Computed values

According to PET-OMAD-S (machine-learned potential), ordered W0.25Mo0.75N (C2/m) has a unit-cell volume (16 atoms) of 157.3 Å³.